According to vdW-DF-cx, tetragonal terbium orthophosphate has an elastic constant C33 of 366 GPa, an elastic constant C44 of 72.2 GPa and an elastic constant C66 of 15.0 GPa.

According to r²SCAN, NpMn$_{2}$ [Fd$\bar{3}$m] has a states at Fermi level with spin-orbit coupling of 1.07 per eV per atom.